| Formula | Symmetry | Theory | Result |
|---|---|---|---|
| CdMnI4 | C2/m | r2SCAN+U+rVV10 | avg. Bader vol. (Cd) 18.4 Å3; avg. Bader vol. (Mn) 13.7 Å3; avg. Bader vol. (I) 44.3 Å3 |
| CrTi4Te8 | C2/m | r2SCAN+rVV10 | avg. Bader vol. (Cr) 12.8 Å3; avg. Bader vol. (Ti) 11.3 Å3; avg. Bader vol. (Te) 34.9 Å3 |
| K3Sr2RhO6 | C2/m | r²SCAN | avg. Bader vol. (K) 18.9 Å3; avg. Bader vol. (Sr) 16.8 Å3; avg. Bader vol. (Rh) 11.0 Å3; avg. Bader vol. (O) 15.2 Å3 |
| Zr8Ta | I4/mmm | r²SCAN | avg. Bader vol. (Zr) 21.6 Å3; avg. Bader vol. (Ta) 31.5 Å3 |
| K2BaCdBiSb | Pmc2_1 | r2SCAN+rVV10 | avg. Bader vol. (K) 24.6 Å3; avg. Bader vol. (Ba) 30.0 Å3; avg. Bader vol. (Cd) 28.5 Å3; avg. Bader vol. (Bi) 57.6 Å3; avg. Bader vol. (Sb) 50.8 Å3 |
| LaScMgGa | F-43m | r²SCAN | avg. Bader vol. (La) 26.4 Å3; avg. Bader vol. (Sc) 15.9 Å3; avg. Bader vol. (Mg) 20.1 Å3; avg. Bader vol. (Ga) 35.0 Å3 |
| NbCoIrZn | F-43m | r²SCAN | avg. Bader vol. (Nb) 12.5 Å3; avg. Bader vol. (Co) 12.5 Å3; avg. Bader vol. (Ir) 20.5 Å3; avg. Bader vol. (Zn) 11.2 Å3 |
| Sc4PdZn2In | R-3m | r²SCAN | avg. Bader vol. (Sc) 12.1 Å3; avg. Bader vol. (Pd) 29.1 Å3; avg. Bader vol. (Zn) 23.4 Å3; avg. Bader vol. (In) 30.1 Å3 |